Q: What does r2SCAN+U give for Li<sub>4</sub>CaCu<sub>3</sub>F<sub>12</sub> [Im-3, #204]?
A: The total spin moment per formula unit is 3.0 μB.

Q: What does DFT (r2SCAN) give for LaFeIrSn<sub>2</sub> [I-4m2, #119] (remark: not the ground state)?
A: The total spin moment per formula unit is 2.67 μB.

Task: estimate the DFT (r2SCAN) result for Lu2ThS [R-3m].
Answer: total spin moment per formula unit 0.00 μB

Q: What does DFT (r2SCAN) give for K<sub>7</sub>AgSi<sub>4</sub>O<sub>12</sub> [Pm, #6]?
A: The total spin moment per formula unit is 0.00 μB.